Simulation summary

| compound | space group | method | result |
|---|---|---|---|
| TiMoCN | R3m, rhombohedral | r²SCAN | volume of the conventional unit cell (hexagonal axes) 120.4 Å³; number of formula units Z 3 |
| Zn₂Fe₃RhO₈ | R3̄m, rhombohedral | r2SCAN+U | volume of the conventional unit cell (hexagonal axes) 454.0 Å³; number of formula units Z 3 |
| SrPdBi | F4̄3m, cubic | r2SCAN+rVV10 | volume of the conventional unit cell (Z = 4) 336.1 Å³ |
| Rb₅AgSOTe | P4mm, tetragonal | PBEsol | volume of the conventional unit cell 352.9 Å³; number of formula units Z 1 |
| SrGaAlS₄ | P4/nbm, tetragonal | LDA | volume of the conventional unit cell 310.8 Å³; number of atoms in the cell 14 |
| TiNbCoAl₅ | P4/mmm, tetragonal | r2SCAN+rVV10 | volume of the conventional unit cell 119.0 Å³; number of formula units Z 1; volume per atom 14.88 Å³ |
| L12 NiPt₃ | - | PBEsol | volume of the conventional unit cell (4 atoms) 55.94 Å³; volume per atom 13.99 Å³ |
| PdIn₃ | I4/mmm, tetragonal | SevenNet-l3i5 (machine-learned potential) | volume of the conventional unit cell (Z = 2) 176.9 Å³; volume per atom 22.11 Å³ |